Simulation summary

Crystal  Symmetry  Method  Remark  Result
Li23N8H  P3m1  HSE06  -  total magnetic moment per formula unit 0.00 μB
WLiSbO6  No. 33  r2SCAN  -  magnetic moment 0.00 μB/formula unit
Ru3CoCu6Al2  Cm  r2SCAN+rVV10  another spin order may be lower  magnetic moment 2.72 μB per formula unit
LiCo2AlO4  P-42m  r2SCAN+U  -  net moment per formula unit 0.00 μB
AcNi  Cmcm  r2SCAN  -  total spin moment 0.00 μB/formula unit
NiBaKO3  No. 11  r2SCAN+U  -  total magnetic moment 0.00 μB per formula unit
Fe2O3  No. 12  r2SCAN+U  -  net magnetic moment 1.2 μB/formula unit
SnCeI6  No. 163  r2SCAN+rVV10  -  net moment per formula unit 0.00 μB